DFT results

| Formula | Space group | System | Theory | Remark | Result | measured |
|---|---|---|---|---|---|---|
| Ta2V2WCr | #99 | - | PET-OMat-S (machine-learned potential) | - | lowest ω_opt(Γ) (< 0 if imaginary) 45.97 cm⁻¹ | - |
| Ru2Si | #189 | - | r²SCAN | - | lowest ω_opt(Γ) (< 0 if imaginary) 88.30 cm⁻¹ | - |
| Sr2PtO4 | #65 | - | r2SCAN+D3(BJ)-ATM | - | lowest ω_opt(Γ) (< 0 if imaginary) 86.82 cm⁻¹; mean electronic dielectric constant ε∞ 4.048; static refractive index n(0) averaged over directions 2.012 | - |
| K2NaLiZn2Se4 | #21 | - | r²SCAN | - | lowest ω_opt(Γ) (< 0 if imaginary) 65.02 cm⁻¹; mean electronic dielectric constant ε∞ 4.687; static refractive index n(0) averaged over directions 2.165 | - |
| MgGa2S4 | #111 | - | PBEsol+D3 | - | lowest ω_opt(Γ) (< 0 if imaginary) 100.4 cm⁻¹ | - |
| VCu5 | #65 | - | PBEsol | not the ground state | lowest ω_opt(Γ) (< 0 if imaginary) 154.8 cm⁻¹ | - |
| Ga7P3As2Sb2 | #160 | - | PBEsol | - | lowest ω_opt(Γ) (< 0 if imaginary) 31.85 cm⁻¹ | - |
| VGeO4 | I-4 | -3% uniaxial strain along [001] | HISS | - | lowest ω_opt(Γ) (< 0 if imaginary) 126.5 cm⁻¹ | - |
| TaTiW4Mo2 | #115 | - | PBEsol | - | lowest ω_opt(Γ) (< 0 if imaginary) 123.5 cm⁻¹; phonon resistivity ρph perpendicular to c at T = 300 K 4.753 μΩ·cm; c-axis resistivity due to electron-phonon scattering at 300 K 4.727 μΩ·cm; λ 0.218; electron mean free path λ (300 K) 18.11 nm | - |
| MgZrAuAg | #216 | - | PBEsol | - | lowest ω_opt(Γ) (< 0 if imaginary) 84.12 cm⁻¹; λ 0.348; electron mean free path λ (300 K) 7.034 nm | - |
| AgGaTe2 | #156 | with the lattice vectors of InGaTe2 | rVV10 | - | lowest ω_opt(Γ) (< 0 if imaginary) -37.46 cm⁻¹ | - |
| Pb2HfO4 | #135 | - | r²SCAN | - | lowest ω_opt(Γ) (< 0 if imaginary) 33.40 cm⁻¹; mean electronic dielectric constant ε∞ 4.734; static refractive index n(0) averaged over directions 2.176; birefringence (ne − no) 0.050 | - |
| Mg2Cd2STe3 | #25 | - | MACE-MPA-0 (machine-learned potential) | - | lowest ω_opt(Γ) (< 0 if imaginary) 34.12 cm⁻¹ | - |
| Ba2Hg | #139 | - | MACE-MPA-0 (machine-learned potential) | - | lowest ω_opt(Γ) (< 0 if imaginary) 56.95 cm⁻¹ | - |
| BAl4SbAs4 | #44 | pressure: 6 GPa | PBEsol | - | lowest ω_opt(Γ) (< 0 if imaginary) 62.04 cm⁻¹ | - |
| Hf2TaNbGe2 | #71 | shear strain of +4.5% between the [001] and [010] directions | r²SCAN | - | lowest ω_opt(Γ) (< 0 if imaginary) 91.11 cm⁻¹ | - |
| Na2MoOBr5 | #107 | - | HSE06 | not the ground state | lowest ω_opt(Γ) (< 0 if imaginary) -37.31 cm⁻¹ | - |
| Rb2ScCl5 | #123 | - | PBEsol | - | lowest ω_opt(Γ) (< 0 if imaginary) 31.75 cm⁻¹; mean electronic dielectric constant ε∞ 2.714; static refractive index n(0) averaged over directions 1.647; birefringence (ne − no) 0.051 | - |
| HfV2B6 | P6/mmm | - | HSE06 | - | lowest ω_opt(Γ) (< 0 if imaginary) 244.0 cm⁻¹ | - |
| CsKHgSe2 | I-4m2 | - | PBEsol | - | lowest ω_opt(Γ) (< 0 if imaginary) 12.84 cm⁻¹ | - |
| In2O3 | #148 | - | r2SCAN+D3(BJ)-ATM | - | lowest ω_opt(Γ) (< 0 if imaginary) 112.7 cm⁻¹; mean electronic dielectric constant ε∞ 4.230; static refractive index n(0) averaged over directions 2.057 | In2O3 (Ia-3): electronic permittivity 4.08 (single crystal); In2O3 (cubic, Tl2O3 type, Ia-3): refractive index 2.08 (at 589.3 nm) |
| LiRuF6 | #149 | biaxially strained by +1% in the (11-20) plane | PBEsol | - | lowest ω_opt(Γ) (< 0 if imaginary) 111.3 cm⁻¹ | - |
| W2TaVC2 | #8 | - | PET-OMat-S (machine-learned potential) | - | lowest ω_opt(Γ) (< 0 if imaginary) 121.5 cm⁻¹ | - |
| Be2ZnHgS4 | #111 | - | PET-OMat-S (machine-learned potential) | - | lowest ω_opt(Γ) (< 0 if imaginary) 63.97 cm⁻¹ | - |
| Ta5Hg | #123 | with the lattice vectors of Zr5Hg | MACE-MPA-0 (machine-learned potential) | - | lowest ω_opt(Γ) (< 0 if imaginary) -41.13 cm⁻¹ | - |
| Mn6FeInO2 | #225 | - | PET-OMat-S (machine-learned potential) | - | lowest ω_opt(Γ) (< 0 if imaginary) 52.22 cm⁻¹ | - |
| HfTiSi2S8 | #119 | - | r2SCAN+D3(BJ)-ATM | - | lowest ω_opt(Γ) (< 0 if imaginary) -55.06 cm⁻¹ | - |
| YPd2Sn | Fm-3m | at 10 GPa | HSEsol | - | lowest ω_opt(Γ) (< 0 if imaginary) 83.09 cm⁻¹ | - |
| Ca2Au2AsBi | #156 | - | PET-MAD-S 1.6 (machine-learned potential) | - | lowest ω_opt(Γ) (< 0 if imaginary) 46.05 cm⁻¹ | - |
| HfSSe | #156 | pressure: 8 GPa | PET-OMat-S+D3(BJ) (machine-learned potential) | - | lowest ω_opt(Γ) (< 0 if imaginary) 29.88 cm⁻¹ | - |
| Sr2AlAsO6 | #225 | - | PBEsol | - | lowest ω_opt(Γ) (< 0 if imaginary) 91.86 cm⁻¹; mean electronic dielectric constant ε∞ 4.175; static refractive index n(0) averaged over directions 2.043; birefringence (ne − no) 0.000 | - |
| BiAlF6 | #148 | - | PET-MAD-S 1.6 (machine-learned potential) | doubtful: it relaxed to a cell whose proportions differ from the given one's by over 8% | lowest ω_opt(Γ) (< 0 if imaginary) 109.7 cm⁻¹ | - |